First-principles data

| Crystal | Symmetry | Theory | Result |
|---|---|---|---|
| HgTl₂Te₄ | I-4 | r²SCAN | unit cell volume 519.1 Å³; number of formula units Z 2; volume per atom 37.08 Å³ |
| ScInSn | Cmcm | r²SCAN | unit cell volume (12 atoms) 286.7 Å³; volume per atom 23.89 Å³ |
| K₃CdB₅O₁₀ | P2₁/c | rev-vdW-DF2 | unit cell volume 1040 Å³; number of atoms in the cell 76 |
| TaV2C2 | R-3m | HSE | unit cell volume (hexagonal axes) 163.0 Å³; number of atoms in the cell 15 |
| Nb₄AlGeC₂ | P-6m2 | SG4 | unit cell volume 113.1 Å³; number of formula units Z 1; volume per atom 14.14 Å³ |
| Ta₃Co₂Ni₄ | I4/mmm | r²SCAN | unit cell volume 233.5 Å³; number of atoms in the cell 18; volume per atom 12.97 Å³ |
| BaSrZrRuO6 | F-43m | GGA-PBEsol | unit cell volume (Z = 4) 530.6 Å³ |
| Ni₃Pd | I4/mmm | GGA-PBEsol | unit cell volume 92.23 Å³; number of atoms in the cell 8; volume per atom 11.53 Å³ |
| Zn₂SnSiSb₂P₂ | P1 | PBEsol+D3(BJ) | unit cell volume 188.9 Å³; number of formula units Z 1 |
| Sr₃O(O₂)₂ | Immm | r²SCAN | unit cell volume (16 atoms) 241.8 Å³; volume per atom 15.11 Å³ |
| BaSr₂CrF₈ | P-1 | GGA-PBEsol | unit cell volume (12 atoms) 196.0 Å³; volume per atom 16.34 Å³ |
| Ni₂AgCu₃ | Pm | LDA | unit cell volume 69.07 Å³; number of formula units Z 1; volume per atom 11.51 Å³ |
| Fe₇Ni | Pmmm | EAM (force field) | unit cell volume 91.63 Å³; number of formula units Z 1 |
| ThAsTe | P4/nmm | r²SCAN+SOC | unit cell volume (Z = 2) 165.9 Å³; volume per atom 27.65 Å³ |
| ordered W₀.₅Mo₀.₅O₃ | Cmmm | r²SCAN | unit cell volume (48 atoms) 719.8 Å³ |
| Ti₂Se | P6₃/mmc | vdW-DF3-opt1 | unit cell volume 102.2 Å³; number of formula units Z 2 |
| TaPd₂Au | Fmmm | GGA-PBEsol | unit cell volume (16 atoms) 248.2 Å³ |
| LiInSb | P-3m1 | r²SCAN | unit cell volume (6 atoms) 166.1 Å³ |
| Zr₃CN₂ | P-3m1 | r²SCAN | unit cell volume 74.46 Å³; number of formula units Z 1 |
| rock-salt InAs | Fm-3m | GGA-PBEsol | unit cell volume 180.8 Å³; number of formula units Z 4 |
| TlTh₂Te₆ | Immm | r²SCAN+rVV10 | unit cell volume (18 atoms) 639.5 Å³ |
| RbNaHg2Sb2 | P-3m1 | r²SCAN+rVV10 | unit cell volume 187.1 Å³; number of formula units Z 1; volume per atom 31.18 Å³ |
| Zr₄NiPd₃Sn₄ | P-43m | PET-OMat-S (machine-learned potential) | unit cell volume 253.9 Å³; number of atoms in the cell 12 |
| HfNbSi₂C₄ | P3m1 | HSE | unit cell volume (Z = 1) 100.9 Å³; volume per atom 12.62 Å³ |